crystal & space group & method & remark & ε$_{s}$ & measured \\
\hline
ZnAlSbTe & R3m, No. 160 & r²SCAN and r²SCAN+rVV10 & - & 11.1 & - \\
CaAg$_{2}$TiS$_{4}$ & I-42m, No. 121 & r2SCAN meta-GGA & - & 10.3 & - \\
CuInO(PO$_{4}$) & Pnma, No. 62 & r²SCAN and HSE06 & - & 8.4 & - \\
antiferroelectric lead magnesium tungstate & - & r2SCAN meta-GGA & - & 66.5 & static permittivity 140 (ceramic, 298 K, approximate value) \\
Pb$_{3}$O$_{2}$I$_{2}$ & Pnma, No. 62 & r²SCAN and r²SCAN+rVV10 & - & 17.8 & - \\
MgAl2Te2Se2 & C2 & r²SCAN and r²SCAN+rVV10 & - & 8.1 & - \\
Mn$_{3}$SiO$_{4}$F$_{2}$ & Pnma, No. 62 & r²SCAN+U and HSE06 & - & 8.8 & - \\
Sc3InO6 & R-3 & r2SCAN meta-GGA & - & 14.3 & - \\
C$_{10}$H$_{16}$CoO$_{10}$ & P-1, No. 2 & r²SCAN+U+rVV10 and HSE06 & - & 4.5 & - \\
BiIrS & P2$_{1}$3, No. 198 & r2SCAN meta-GGA & - & 25.8 & - \\
MgGa2Se2Te2 & C2 & r2SCAN meta-GGA & - & 9.6 & - \\
ordered Mg$_{0.25}$Cd$_{0.75}$Te$_{0.25}$S$_{0.5}$Se$_{0.25}$ & Pm, No. 6 & DFT (PBEsol) & doubtful & 9.8 & - \\